Simulation summary

Formula	Symmetry	System	Method	Wavenumber below which vibrational modes carry 50% of the heat current [cm⁻¹]	Wavenumber below which vibrational modes carry 90% of the heat current [cm⁻¹]
O5Si2Sr	Cmce, No. 64	temp. 600 K	DFT (r2SCAN)	97	526
Mg2O6ScTa	R3, No. 146	temp. 600 K	DFT (r2SCAN)	71	196
Cu2Li2O6Te	C2/m, No. 12	temp. 300 K	DFT (r2SCAN)	67	170
In2MoO6	P42/mnm, No. 136	temp. 600 K	DFT (r2SCAN)	74	195
STe2Y2	Ibam, No. 72	temp. 600 K	r2SCAN+rVV10	56	213
Ba2Mg3H10	C2/m	at 600 K	DFT (r2SCAN)	46	295
BiScS3	P21/m	at 300 K	r2SCAN+rVV10	34	162
Bi4Hf2Ni4Zr	I-42m, No. 121	temp. 300 K	DFT (r2SCAN)	40	102
Ba2Cu2Se5Zr	C2/m, No. 12	temp. 300 K	r2SCAN+rVV10	38	89
ordered Mg0.75Zn0.25S	P-43m, No. 215	temp. 300 K	DFT (r2SCAN)	64	158
O20Sn7Ti3	Cmmm, No. 65	temp. 300 K	DFT (r2SCAN)	84	186
Sr4Mn3O8Cl2	I4/mmm	at 600 K	r2SCAN+U+rVV10	91	334